When Ca2AcUO6 (R3, No. 146) is calculated with r²SCAN+U, the saturation magnetization is 0.073 T.